Crystal; Space group; experimental value; Functional; Remark; ΔH_f [eV/atom]
RhZr2Ge; Pmc21; -; r2SCAN; -; -0.87
In3Tl5Se8; P-42m; -; r²SCAN+rVV10; -; -0.59
Sc4As3Sb; Cmmm; -; LDA; -; -1.33
MgBi4S7; Cm; -; r²SCAN+rVV10; -; -0.64
ScFeLi2O4; I-4m2; -; r²SCAN+U; -; -2.62
AlGaLa2O6; C2/m; -; r2SCAN; -; -3.29
Cu2CdSnSSe3; Cm; -; AM05; doubtful: it includes the strain energy of another functional's geometry; -0.35
dinickel phosphide; P-62m; formation enthalpy -44 kcal/mol (298 K); rev-vdW-DF2; -; -0.48
AlIn4N3As2; Cm; -; PBEsol; -; -0.12
GaAg5Sr; I-4m2; -; PBEsol; -; -0.18
CaTiRhAgBi3; Pmm2; -; r2SCAN; -; -0.40
Ru2MoB4; Immm; -; r2SCAN; -; -0.32
NiY7Se5; Cmcm; -; r2SCAN; -; -1.60
Pt6PdGe; Fmmm; -; r2SCAN; -; -0.11
VMo2S4; C2/m; -; PET-OMat-S (machine-learned potential); -; -0.79
Na2In2GeSe6; Cc; -; HSEsol; -; -0.80